{"formula": "intermetallic La₃Ga₂Al₃", "sg": "Cmcm", "xc": "DFT (r2SCAN)", "(ρλ)_max (worst transport axis) [×10⁻¹⁶ Ω m²]": 49.8}
{"formula": "Ca₂PtSb (calcium platinum antimonide)", "sg": "P2₁/m", "xc": "r2SCAN+rVV10", "(ρλ)_max (worst transport axis) [×10⁻¹⁶ Ω m²]": 74.8}
{"formula": "Y4Pd15Sb", "sg": "P4/mmm", "xc": "DFT (r2SCAN)", "(ρλ)_max (worst transport axis) [×10⁻¹⁶ Ω m²]": 35.5}
{"formula": "ordered CaMg₀.₅Zn₀.₅", "sg": "Cmcm", "xc": "DFT (r2SCAN)", "(ρλ)_max (worst transport axis) [×10⁻¹⁶ Ω m²]": 24.4}
{"formula": "intermetallic Ag₇Zn₂Sn₂", "sg": "Cm", "xc": "DFT (r2SCAN)", "(ρλ)_max (worst transport axis) [×10⁻¹⁶ Ω m²]": 18.4}
{"formula": "intermetallic VCr₂Pd₈", "sg": "C2/m", "xc": "DFT (r2SCAN)", "(ρλ)_max (worst transport axis) [×10⁻¹⁶ Ω m²]": 21.8}
{"formula": "intermetallic SrCa₂Au₄", "sg": "Immm", "xc": "DFT (r2SCAN)", "(ρλ)_max (worst transport axis) [×10⁻¹⁶ Ω m²]": 23.7}
{"formula": "intermetallic WPd₂Ag", "sg": "P4/mmm", "xc": "DFT (r2SCAN)", "(ρλ)_max (worst transport axis) [×10⁻¹⁶ Ω m²]": 11.5}
{"formula": "SrPdGe (strontium palladium germanide)", "sg": "I4₁md", "xc": "DFT (r2SCAN)", "(ρλ)_max (worst transport axis) [×10⁻¹⁶ Ω m²]": 41.3}
{"formula": "V5Mn4Fe", "sg": "P4/mmm", "xc": "DFT (r2SCAN)", "(ρλ)_max (worst transport axis) [×10⁻¹⁶ Ω m²]": 12.7, "current spin polarisation P [%]": 63}
{"formula": "Rh₄Ga₃Si (rhodium gallium silicide)", "sg": "I4/mmm", "xc": "DFT (r2SCAN)", "(ρλ)_max (worst transport axis) [×10⁻¹⁶ Ω m²]": 16.2}
{"formula": "NbRuB (niobium ruthenium boride)", "sg": "Pmma", "xc": "DFT (r2SCAN)", "(ρλ)_max (worst transport axis) [×10⁻¹⁶ Ω m²]": 36.4}
{"formula": "NiCu3", "sg": "Cmmm", "xc": "DFT (r2SCAN)", "(ρλ)_max (worst transport axis) [×10⁻¹⁶ Ω m²]": 8.94}
{"formula": "Rh₅Zn₄Ge (rhodium zinc germanide)", "sg": "P4/mmm", "xc": "DFT (r2SCAN)", "(ρλ)_max (worst transport axis) [×10⁻¹⁶ Ω m²]": 24.1}
{"formula": "YbIn2P2", "sg": "R-3m", "xc": "DFT (r2SCAN)", "(ρλ)_max (worst transport axis) [×10⁻¹⁶ Ω m²]": 365}
{"formula": "intermetallic Ce₂Ir₇", "sg": "R3̄m", "xc": "DFT (r2SCAN)", "(ρλ)_max (worst transport axis) [×10⁻¹⁶ Ω m²]": 24.4, "current spin polarisation P [%]": -11}
{"formula": "La₂Co₃RuAs₄ (lanthanum cobalt ruthenium arsenide)", "sg": "P4̄m2", "xc": "DFT (r2SCAN)", "(ρλ)_max (worst transport axis) [×10⁻¹⁶ Ω m²]": 55.5}
{"formula": "ordered Hf₀.₅Zr₀.₅PdAuIn", "sg": "P4̄m2", "xc": "DFT (r2SCAN)", "(ρλ)_max (worst transport axis) [×10⁻¹⁶ Ω m²]": 13.9}
{"formula": "MoMn₂GaN (molybdenum manganese gallium nitride)", "sg": "P4/mmm", "xc": "DFT (r2SCAN)", "(ρλ)_max (worst transport axis) [×10⁻¹⁶ Ω m²]": 33.1}
{"formula": "intermetallic Li₈Hg₂In", "sg": "R3̄m", "xc": "DFT (r2SCAN)", "(ρλ)_max (worst transport axis) [×10⁻¹⁶ Ω m²]": 14.6}
{"formula": "intermetallic NbRh₅In₄", "sg": "P4/mmm", "xc": "DFT (r2SCAN)", "(ρλ)_max (worst transport axis) [×10⁻¹⁶ Ω m²]": 14.4}
{"formula": "NiFeSe₂ (nickel iron selenide)", "sg": "P4̄m2", "xc": "r2SCAN+rVV10", "(ρλ)_max (worst transport axis) [×10⁻¹⁶ Ω m²]": 188}
{"formula": "Zr₉Ni₂P₄ (zirconium nickel phosphide)", "sg": "P4/mbm", "xc": "DFT (r2SCAN)", "(ρλ)_max (worst transport axis) [×10⁻¹⁶ Ω m²]": 29.2}
{"formula": "Ag₂ZnSbS₄", "sg": "I4̄", "xc": "DFT (r2SCAN)", "(ρλ)_max (worst transport axis) [×10⁻¹⁶ Ω m²]": 138, "current spin polarisation P [%]": -42}